DFT results

CuAl₂S₃I (space group Cm, #8) by PET-OMat-S (machine-learned potential) -> minimum optical phonon frequency ω_min at the Γ point (imaginary modes negative) 44.41 cm^-1
MgSiAsP (space group Cc, #9) by r²SCAN -> max. longitudinal piezo coefficient e 0.21 C/m2, longitudinal d_max 2.4 pC/N, largest shear piezoelectric modulus d 6.3 pC/N, magnitude of the hydrostatic piezoelectric strain constant 0.1 pC/N, largest longitudinal piezoelectric voltage constant 25.6 mV m/N, largest squared electromechanical coupling coefficient for thickness vibration 0.3 %
NaSmTe₂ (space group R3̄m, #166) by r²SCAN -> heat of formation -1.59 eV atom⁻¹
K₃VO₂(SO₄)₂ (space group P2₁, #4) by r2SCAN + spin-orbit coupling -> spin-splitting energy ΔE (VB) 0.00 meV, conduction-band spin splitting 3 meV